FeRh$_{4}$V$_{3}$ [Pmc2$_{1}$] was studied in r2SCAN meta-GGA, where its average QTAIM atomic volume of V equals 9.5 Å3, its average QTAIM atomic volume of Fe equals 10.6 Å3 and its average QTAIM atomic volume of Rh equals 17.0 Å3.
Within r2SCAN meta-GGA, Au$_{2}$B$_{3}$Ir$_{4}$ [Amm2] is found to have an average QTAIM atomic volume of Ir of 15.3 Å3, an average QTAIM atomic volume of Au of 17.1 Å3 and an average QTAIM atomic volume of B of 6.0 Å3.
Within r2SCAN meta-GGA, Ag2Se [Pnma] is found to have an average QTAIM atomic volume of Ag of 18.6 Å3 and an average QTAIM atomic volume of Se of 24.0 Å3.
SmZn3P3 [P63/mmc] was studied in r2SCAN meta-GGA, where its average QTAIM atomic volume of Sm equals 17.8 Å3, its average QTAIM atomic volume of Zn equals 14.5 Å3 and its average QTAIM atomic volume of P equals 25.6 Å3.
CeNa$_{2}$Te$_{4}$Y [P2/m] was studied in r²SCAN+rVV10, where its average QTAIM atomic volume of Na equals 10.2 Å3, its average QTAIM atomic volume of Ce equals 22.5 Å3, its average QTAIM atomic volume of Y equals 16.7 Å3 and its average QTAIM atomic volume of Te equals 49.8 Å3.
C$_{16}$H$_{17}$N$_{5}$O$_{2}$ [Cc] was studied in r²SCAN+rVV10, where its average QTAIM atomic volume of C equals 9.3 Å3, its average QTAIM atomic volume of H equals 6.2 Å3, its average QTAIM atomic volume of O equals 18.0 Å3 and its average QTAIM atomic volume of N equals 12.5 Å3.
Within r²SCAN+rVV10, K$_{3}$SiTe$_{3}$ [C2/m] is found to have an average QTAIM atomic volume of K of 23.7 Å3, an average QTAIM atomic volume of Si of 16.5 Å3 and an average QTAIM atomic volume of Te of 55.8 Å3.
F$_{3}$RbV [Pm$\bar{3}$m] was studied in r²SCAN+U, where its average QTAIM atomic volume of Rb equals 22.4 Å3, its average QTAIM atomic volume of V equals 10.1 Å3 and its average QTAIM atomic volume of F equals 13.6 Å3.
Within r2SCAN meta-GGA, SrIn2Si2O8 [P21/c] is found to have an average QTAIM atomic volume of Sr of 17.8 Å3, an average QTAIM atomic volume of In of 13.9 Å3, an average QTAIM atomic volume of Si of 2.8 Å3 and an average QTAIM atomic volume of O of 17.6 Å3.
Br$_{3}$IPt [Cc] was studied in r²SCAN+rVV10, where its average QTAIM atomic volume of Pt equals 16.7 Å3, its average QTAIM atomic volume of I equals 40.0 Å3 and its average QTAIM atomic volume of Br equals 30.6 Å3.
IrLaPd [Imma] was studied in r2SCAN meta-GGA, where its average QTAIM atomic volume of La equals 19.6 Å3, its average QTAIM atomic volume of Ir equals 20.7 Å3 and its average QTAIM atomic volume of Pd equals 17.7 Å3.
Ca$_{3}$Ga$_{2}$Pd$_{5}$ [P4/mbm] was studied in r2SCAN meta-GGA, where its average QTAIM atomic volume of Ca equals 13.6 Å3, its average QTAIM atomic volume of Pd equals 24.6 Å3 and its average QTAIM atomic volume of Ga equals 14.5 Å3.